At the r2SCAN+U level, Tl3NpF7 (No. 8) shows a volume of the conventional unit cell of 447.7 Å³, a number of atoms in the cell of 22 and a volume per atom of 20.35 Å³.
At the PBE level, rock-salt InN shows a unit cell volume of 104.6 Å³, a number of atoms in the cell of 8 and a volume per atom of 13.07 Å³.
At the r2SCAN+rVV10 level, B3ON2F (No. 19) shows a cell volume (Z = 4) of 286.7 Å³.
According to HSE06+D3, YAlTeS2 (No. 164) has a conventional cell volume (10 atoms) of 263.1 Å³.